Task: estimate the SG4 result for ordered In0.5Al0.5S in C2/c (remark: doubtful: the gap is so narrow that the bands may be inverted).
Answer: reciprocal of the direction-averaged inverse hole effective mass 0.473 m_e

Task: estimate the r2SCAN+U result for CaLaCrWO6 in Pc.
Answer: shortest Cr–O distance 1.96 angstrom, shortest W–O distance 2.00 angstrom, shortest Ca–O distance 2.38 angstrom and shortest La–O distance 2.39 angstrom

Q: What does DFT-r2SCAN give for α-Ta2C (01-12)?
A: The surface energy per unit area is 3.1 J/m².

Q: What does r2SCAN + SOC give for electrons in YScO3 in R-3?
A: The max. power factor/τ (T = 300 K) is 25 ×10¹⁰ W/(m K² s), the max. power factor/τ (T = 600 K) is 51 ×10¹⁰ W/(m K² s) and the max. power factor/τ (T = 900 K) is 64 ×10¹⁰ W/(m K² s).

Task: estimate the HSE06 + SOC result for the interface of In0.1875Ga0.8125As0.75P0.25 with Ga0.125Al0.875As, coherently strained to (001)-oriented AlAs0.6875P0.3125.
Answer: conduction band step from In0.1875Ga0.8125As0.75P0.25 to Ga0.125Al0.875As 0.091 eV, valence band step from Ga0.125Al0.875As to In0.1875Ga0.8125As0.75P0.25 0.443 eV, calculated energy gap of In0.1875Ga0.8125As0.75P0.25 1.353 eV and calculated energy gap of Ga0.125Al0.875As 1.887 eV

Task: estimate the r2SCAN+U result for KGaUBr6 in P-31c.
Answer: electron DOS effective mass 16 m_e, electron effective density of states (Nc) at 300 K 1.6e+21 per cm³, energy distance to the next-lowest conduction band with the same spin orientation 0.00 eV, energy of the opposite-spin conduction band minimum above the CBM 0.98 eV, hole effective mass mp* 5.3 m_e and density-of-states mass md* for holes 4.8 m_e

Task: estimate the r2SCAN+U+rVV10 shifted to the HSE06 gap result for KCrVCl6 in P-31c.
Answer: calculated E_onset − Eg 0.00 eV, direct absorption onset at α = 10 μm⁻¹ 2.07 eV, direct absorption coefficient at 589 nm 18 per μm and ideal solar cell efficiency for a 0.5 μm thick absorber with direct absorption only 8.7 %

Task: estimate the r2SCAN+rVV10 result for C3H4N3ORbS3 in P-1.
Answer: Pugh's ductility index (B/G) 2.40, longitudinal sound velocity vL 3.63 km/s, shear wave velocity 1.88 km/s, Debye sound velocity vD 2.10 km/s, θD 260 K and minimum lattice thermal conductivity 0.71 W m⁻¹ K⁻¹